{"formula": "monoclinic Ag3Pd2Y2", "sg": "C2/m", "xc": "r2SCAN", "volume of the conventional unit cell (Z = 2) [Å³]": 283.4, "volume per atom [Å³]": 20.24}
{"formula": "LaMg4Ge3", "sg": "P4/mmm", "xc": "r2SCAN", "volume of the conventional unit cell (8 atoms) [Å³]": 175.1}
{"formula": "trigonal C3SiTaV", "sg": "P3m1", "xc": "SCAN+rVV10", "volume of the conventional unit cell [Å³]": 70.89, "number of formula units Z": 1}
{"formula": "monoclinic Bi4BrO4Sb", "sg": "C2/m", "xc": "PBE+D3(BJ)", "volume of the conventional unit cell [Å³]": 409.2, "number of formula units Z": 2, "volume per atom [Å³]": 20.46}
{"formula": "monoclinic copper germanium sulphide", "xc": "PBEsol+D3(BJ)", "volume of the conventional unit cell (Z = 4) [Å³]": 425.9}
{"formula": "α-LiAlO2", "sg": "R-3m", "xc": "r²SCAN+rVV10", "volume of the conventional unit cell (hexagonal axes, 12 atoms) [Å³]": 95.16, "volume per atom [Å³]": 7.930}
{"formula": "Cs2CdSnTe4", "sg": "C2/c", "xc": "r²SCAN+rVV10", "volume of the conventional unit cell (Z = 8) [Å³]": 2743}
{"formula": "tetragonal K2MgSnTe4", "sg": "I-42m", "xc": "r2SCAN", "volume of the conventional unit cell (16 atoms) [Å³]": 558.5}
{"formula": "orthorhombic AgIn4Ni6Pd", "sg": "Pmm2", "xc": "PET-OMat-S (machine-learned potential)", "volume of the conventional unit cell (12 atoms) [Å³]": 202.7}
{"formula": "diopside (CaMgSi2O6)", "sg": "C2/c", "xc": "revPBE+D3", "volume of the conventional unit cell (Z = 4) [Å³]": 441.2}
{"formula": "SrBi2Nb2O9", "sg": "Cmc21", "xc": "HSE06", "volume of the conventional unit cell [Å³]": 782.3, "number of atoms in the cell": 56}
{"formula": "zinc-blende CdSe", "sg": "F-43m", "xc": "PBE", "volume of the conventional unit cell [Å³]": 236.8, "number of atoms in the cell": 8}
{"formula": "Hf4Ti2SiGe3", "sg": "Cm", "xc": "HSE06", "volume of the conventional unit cell [Å³]": 359.9, "number of atoms in the cell": 20}
{"formula": "orthorhombic SiC (carborundum)", "sg": "Imm2", "xc": "MEAM (force field)", "volume of the conventional unit cell [Å³]": 124.3, "number of formula units Z": 6}
{"formula": "rhombohedral Ho4O9Ra3", "sg": "R32", "xc": "r2SCAN", "volume of the conventional unit cell (hexagonal axes, 48 atoms) [Å³]": 826.6}
{"formula": "tetragonal BrCsGeI2", "sg": "P4/mmm", "xc": "r²SCAN+D3(BJ)", "volume of the conventional unit cell [Å³]": 194.1, "number of formula units Z": 1}
{"formula": "monoclinic AgF8O24S8Tl7", "sg": "Cm", "xc": "HSE06", "volume of the conventional unit cell [Å³]": 1662, "number of atoms in the cell": 96}
{"formula": "orthorhombic PbSSeSn", "sg": "Pmm2", "xc": "HISS", "volume of the conventional unit cell (8 atoms) [Å³]": 217.3, "volume per atom [Å³]": 27.16}
{"formula": "tetragonal O3SnTi", "sg": "P42/n", "xc": "r²SCAN+U", "volume of the conventional unit cell (Z = 8) [Å³]": 587.6, "volume per atom [Å³]": 14.69}
{"formula": "cubic Fe2SiTi", "sg": "Fm-3m", "xc": "r2SCAN", "volume of the conventional unit cell [Å³]": 179.8, "number of formula units Z": 4}
{"formula": "triclinic AuBr8Fe2Tl", "sg": "P-1", "xc": "r²SCAN+U+rVV10", "volume of the conventional unit cell (12 atoms) [Å³]": 386.3}
{"formula": "monoclinic AsCs3Te3", "sg": "C2/c", "xc": "r²SCAN+rVV10", "volume of the conventional unit cell (Z = 8) [Å³]": 2463}
{"formula": "trigonal PbS2Se2W", "sg": "P3m1", "xc": "rev-vdW-DF2", "volume of the conventional unit cell [Å³]": 134.9, "number of formula units Z": 1}
{"formula": "TiRu7", "sg": "Fmm2", "xc": "TM", "volume of the conventional unit cell [Å³]": 439.1, "number of atoms in the cell": 32}